Simulation summary

r²SCAN+rVV10 predicts that Na₂LiAcBr₆ [R3] has a unit cell volume (hexagonal axes) of 924.6 Å³, a number of atoms in the cell of 30 and a volume per atom of 30.82 Å³.
r²SCAN predicts that LaPdGaGe2 [I-4m2] has a volume of the conventional unit cell (Z = 2) of 199.1 Å³.
r²SCAN+rVV10 predicts that K₂ThBr₈ [C2/m] has a cell volume V (Z = 2) of 851.8 Å³.
r²SCAN gives BiTeF [P3m1] a conventional cell volume (Z = 1) of 77.85 Å³.